Calculated properties

DFT (r2SCAN) predicts that Ag7AuCd2Sb [Cm, No. 8] has an average distance from the Cd site to its 12 nearest neighbors of 2.967 Å.